Simulation summary

ZrTiSe4 (P4/nbm) was studied in MACE-MPA-0+D3(BJ) (machine-learned potential), where its unit cell volume (12 atoms) equals 267.0 Å³. Within r²SCAN, cubic CuCl (copper chloride) (Pa$\bar{3}$) is found to have a unit-cell volume (Z = 8) of 276.3 Å³. CH10BN3 (I41/amd) was studied in r2SCAN+rVV10, where its unit cell volume (120 atoms) equals 1009 Å³. tetragonal La$_{8}$Bi$_{5}$Te (lanthanum bismuth telluride) (I$\bar{4}$) was studied in r2SCAN+rVV10, where its volume of the unit cell (28 atoms) equals 941.6 Å³ and its volume per atom equals 33.63 Å³. Within r²SCAN, tetragonal WO3 (P4/ncc) is found to have a cell volume V of 216.6 Å³, a number of formula units Z of 4 and a volume per atom of 13.54 Å³. Co5Ga3Sn2 (Cmcm) was studied in r²SCAN, where its unit-cell volume (Z = 4) equals 570.4 Å³ and its volume per atom equals 14.26 Å³. trigonal Ti$_{2}$TaAu$_{2}$B$_{4}$ (titanium tantalum gold boride) (P$\bar{3}$m1) was studied in r²SCAN, where its unit-cell volume equals 105.8 Å³ and its number of atoms in the cell equals 9. Within mBEEF, trigonal B$_{3}$AlAsSb$_{3}$ (P3m1) is found to have a conventional cell volume of 154.2 Å³, a number of formula units Z of 1 and a volume per atom of 19.27 Å³. orthorhombic BiCuSF$_{2}$ (Cmcm) was studied in r²SCAN, where its cell volume V equals 353.8 Å³, its number of atoms in the cell equals 20 and its volume per atom equals 17.69 Å³. Within r²SCAN, orthorhombic intermetallic Ni$_{3}$Ag$_{3}$Sn$_{2}$ (Pmm2) is found to have a cell volume V of 125.4 Å³ and a number of formula units Z of 1. rhombohedral intermetallic Ta$_{2}$Mo$_{5}$ (R$\bar{3}$m) was studied in r²SCAN, where its unit-cell volume (hexagonal axes, 21 atoms) equals 341.7 Å³ and its volume per atom equals 16.27 Å³. tetragonal Hf$_{3}$ZrC$_{2}$N$_{2}$ (I4/mmm) was studied in SevenNet-0 (machine-learned potential), where its unit-cell volume equals 196.2 Å³, its number of formula units Z equals 2 and its volume per atom equals 12.26 Å³. tetragonal intermetallic PdAu (I4/mmm) was studied in PBE, where its volume of the conventional unit cell equals 265.3 Å³ and its number of atoms in the cell equals 16. Within r²SCAN, monoclinic LiBiMg$_{7}$Sn$_{3}$O$_{16}$ (P2) is found to have a volume of the conventional unit cell of 325.6 Å³ and a number of formula units Z of 1. Within rev-vdW-DF2, trigonal Tl$_{2}$SrXeS$_{2}$ (P$\bar{3}$m1) is found to have a unit cell volume (Z = 2) of 418.2 Å³. η-Ti$_{3}$Cu$_{3}$O was studied in r²SCAN, where its cell volume equals 1392 Å³ and its number of formula units Z equals 16.